{"formula": "PbMn3I8", "sg": "R-3m", "xc": "r2SCAN+U+rVV10", "distance to the convex hull [meV/atom]": 23, "volumetric mass density [g/cc]": 5.28, "ΔHf (incl. SOC) [eV/atom]": -0.761}